Q: What does r²SCAN+rVV10 shifted to the HSE06 gap give for orthorhombic C4H14GaN (Pnma)?
A: The long-wavelength limit of the optical refractive index n∞ is 1.58, the electronic dielectric constant is 2.49, the n at 589 nm is 1.60, the optical birefringence (λ → ∞) is 0.019, the birefringence at 589 nm is 0.021 and the V-number is 47.

Q: What does r²SCAN shifted to the HSE06 gap + spin-orbit coupling give for monoclinic Tl5AtCl4 (C2/m)?
A: The long-wavelength limit of the optical refractive index n∞ is 2.34, the electronic dielectric constant is 5.49, the n at 589 nm is 2.62, the optical birefringence (λ → ∞) is 0.011, the birefringence at 589 nm is 0.012 and the direct optical absorption onset E_onset at 1 μm⁻¹ is 2.31 eV.

Q: What does r²SCAN+rVV10 shifted to the HSE06 gap give for rhombohedral Tl2Ti(BO3)2 (R-3m)?
A: The long-wavelength limit of the optical refractive index n∞ is 2.15, the electronic dielectric constant is 4.64, the n at 589 nm is 2.23, the optical birefringence (λ → ∞) is 0.121, the birefringence at 589 nm is 0.131 and the V-number is 20.

Task: estimate the r²SCAN+U shifted to the HSE06 gap result for rhombohedral Mn2Ti3Sb(PO4)6 (R3).
Answer: long-wavelength limit of the optical refractive index n∞ 1.85, electronic dielectric constant 3.44, n at 589 nm 1.88, optical birefringence (λ → ∞) 0.042, birefringence at 589 nm 0.154 and direct optical absorption onset E_onset at 1 μm⁻¹ 1.99 eV

Task: estimate the r²SCAN shifted to the HSE06 gap result for triclinic PbBe2(BO3)2 (P-1).
Answer: long-wavelength limit of the optical refractive index n∞ 1.82, electronic dielectric constant 3.31, n at 589 nm 1.85, optical birefringence (λ → ∞) 0.051, birefringence at 589 nm 0.054 and V-number 40

Q: What does r²SCAN+rVV10 shifted to the HSE06 gap give for monoclinic C5H12BrNO (P2_1/m)?
A: The long-wavelength limit of the optical refractive index n∞ is 1.60, the electronic dielectric constant is 2.55, the n at 589 nm is 1.61, the optical birefringence (λ → ∞) is 0.035, the birefringence at 589 nm is 0.038 and the V-number is 51.

Q: What does r²SCAN+rVV10 shifted to the HSE06 gap give for monoclinic Al2Te2IBr (Cm)?
A: The long-wavelength limit of the optical refractive index n∞ is 2.21, the electronic dielectric constant is 4.88, the n at 589 nm is 2.32, the optical birefringence (λ → ∞) is 0.094, the birefringence at 589 nm is 0.136 and the V-number is 15.

Q: What does r²SCAN+rVV10 shifted to the HSE06 gap give for monoclinic CuB2C8N8 (C2/m)?
A: The long-wavelength limit of the optical refractive index n∞ is 1.58, the electronic dielectric constant is 2.51, the n at 589 nm is 1.60, the optical birefringence (λ → ∞) is 0.018, the birefringence at 589 nm is 0.018 and the V-number is 64.